Calculations on cubic ruthenium monosilicide (110)/cubic osmium monosilicide (110), lattice match 2 with r²SCAN+rVV10 with HSE06 band edges yield a valence offset (film less substrate) of -0.221 eV and a conduction offset (film less substrate) of -0.319 eV. With r²SCAN+rVV10 with HSE06 band edges, we obtain for tetragonal zinc aluminum telluride (100)/cubic gallium antimonide (100) a valence offset (film less substrate) of -0.818 eV and a conduction offset (film less substrate) of 0.764 eV.